First-principles data

Calculations on TiIrPtAl [I-4m2] with r²SCAN yield a colour CIELAB (L*) of 77, a colour CIELAB (a*) of 1, a colour CIELAB (b*) of -3 and a colour CIELAB (C*) of 3.

With r²SCAN, we obtain for Pd4AuAs [C2/m] a mean Bader charge (Pd) of -0.03 e, a mean Bader charge (Au) of -0.17 e and a mean Bader charge (As) of 0.28 e.

Calculations on Ba$_{2}$CuO$_{2}$F [No. 166] with r²SCAN yield a bulk modulus of 49 GPa.

Calculations on the La$_{3}$Au$_{3}$Bi$_{4}$ (211) surface [No. 220] (Au-terminated, with Bi beneath, from the bulk band edges) with r2SCAN+rVV10 yield a surface electron affinity of 4.11 eV.

With r²SCAN, we obtain for the Sr$_{3}$Si$_{4}$ (001) surface [No. 71] a work function of 1.92 eV.

Calculations on Na$_{3}$Y$_{2}$NpS$_{6}$ [No. 12] with r²SCAN yield an electron density of states mass of 1.3 m_e, an effective density of conduction states at 300 K of 3.8e+19 per cm³, a distance to the next conduction band of its spin of 0.02 eV, a hole mass of 33 m_e, a hole density of states mass of 11 m_e and an effective density of valence states at 300 K of 8.7e+20 per cm³.

Calculations on Mg$_{2}$CuAlSe$_{4}$ [No. 121] with r²SCAN (remark: without LO-TO splitting) yield a top optical phonon of 349 cm-1.

Calculations on YZr$_{2}$Sn [No. 63] with r²SCAN yield a permittivity at 633 nm (ε1) of 4.1 and a permittivity at 633 nm (ε2) of 19.

With r²SCAN, we obtain for the Y$_{3}$Pt$_{4}$Ge$_{6}$ (010) surface [No. 11] a work function of 4.24 eV.

With PET-OMat-S (machine-learned potential), we obtain for Ba2Sr2Bi2S [I4/mmm] a volume of 41.1 Å³/atom.

With r²SCAN, we obtain for La$_{2}$CoAgGa [No. 11] an elastic constant (C11) of 43.2 GPa, an elastic constant (C12) of 40.2 GPa, an elastic constant (C13) of 26.8 GPa, an elastic constant (C22) of 94.3 GPa, an elastic constant (C23) of 43.8 GPa and an elastic constant (C33) of 59.9 GPa.

With r²SCAN, we obtain for Bi$_{6}$IrO$_{12}$ [No. 148] (remark: without scattering by spins) a lattice thermal conductivity along a at 300 K by the Boltzmann equation in r2SCAN of 1.59 W/(m K), a lattice thermal conductivity along b at 300 K by the Boltzmann equation in r2SCAN of 1.59 W/(m K), a lattice thermal conductivity along c at 300 K by the Boltzmann equation in r2SCAN of 2.25 W/(m K), a mean lattice thermal conductivity with one isotope of each element at 300 K by the Boltzmann equation in r2SCAN of 1.81 W/(m K) and a lattice thermal conductivity in its best direction at 300 K by the Boltzmann equation in r2SCAN of 2.25 W/(m K).